According to r²SCAN+U, Cs$_{2}$PuO$_{4}$ (No. 139) has a M$_{tot}$ per f.u. of 0.00 μB.
According to r²SCAN, Si$_{2}$OS$_{3}$ (No. 162) has a total spin moment of 0.00 μB/formula unit.
According to PBE, V$_{2}$TaCrC$_{4}$ (No. 12) (remark: another spin order may be lower) has a total moment μ$_{tot}$ of 1.20 μB per formula unit.
At the r²SCAN level, VSi$_{17}$N$_{24}$ (No. 6) (remark: the magnetic order is undecided) shows a magnetic moment of 1.00 μB/formula unit.
At the r²SCAN level, Li$_{2}$CaHfF$_{8}$ (No. 82) shows a magnetic moment of 0.00 μB per formula unit.
According to PBE, Ca$_{3}$Tm$_{2}$S$_{5}$ (No. 166) (remark: 4f moments left out) has a total magnetic moment per formula unit of 0.00 μB.
According to r²SCAN, TiAl$_{2}$ (No. 141) has a total spin moment of 0.00 μB/formula unit.
At the MVS level, Sc$_{4}$Ti$_{2}$N (No. 139) (remark: another spin order may be lower) shows a magnetic moment of 6.03 μB/formula unit.
At the r²SCAN level, ZrMnAu$_{2}$ (No. 216) shows a magnetic moment of 0.00 μB per formula unit.
According to r²SCAN, Nb$_{2}$S (No. 129) has a magnetic moment per formula unit of 0.00 μB.
According to r²SCAN, GdY3Sc4O12 (Pm) (remark: another spin order may be lower) has a total spin moment of 7.0 μB/formula unit.
At the r²SCAN level, Hf$_{3}$ZrN (No. 12) shows a total spin moment per formula unit of 0.00 μB.
According to r²SCAN+rVV10, MnPo$_{2}$ (No. 164) has a total spin moment per formula unit of 3.2 μB.
At the r²SCAN+rVV10 level, ThCr2Si2-type BaNi$_{2}$As$_{2}$ shows a total magnetic moment of 0.00 μB per formula unit.
According to PBEsol, Fe$_{7}$InN$_{2}$ (No. 225) has a net moment of 12.79 μB/formula unit.
According to r²SCAN, SrAuSi (No. 187) has a magnetic moment of 0.00 μB/formula unit.
According to r²SCAN+rVV10, ScTeSe (Cmcm) has a magnetic moment of 0.00 μB/formula unit.
According to HSE06, InGaO$_{2}$ (No. 166) has a magnetic moment of 0.00 μB per formula unit.
At the PBEsol+SOC level, VCu4 (C2/m) (remark: not the ground state) shows a total spin moment of 0.00 μB/formula unit.
According to r²SCAN, Gd$_{4}$SiO$_{4}$(AsO$_{4}$)$_{3}$ (No. 115) (remark: the magnetic order is undecided) has a total magnetic moment per formula unit of 1.00 μB.
According to r²SCAN, Tm2CuSb4 (P-4m2) (remark: 4f moments left out) has a total moment μ$_{tot}$ of 0.00 μB per formula unit.
According to PBE+U, Ba$_{5}$MoCr$_{4}$O$_{15}$ (No. 38) (remark: another spin order may be lower) has a magnetic moment of 4.45 μB per formula unit.
According to PBE, cobalt aluminide (No. 166) (remark: another spin order may be lower) has a magnetic moment of 0.66 μB/formula unit.
According to r²SCAN, Na$_{2}$TaW$_{5}$N$_{8}$ (No. 194) has a total spin moment per formula unit of 0.00 μB.